Formula  Symmetry  Functional  Unit cell volume [Å³]  Number of atoms in the cell
UReO6  P21/c  r²SCAN+rVV10  470.1  32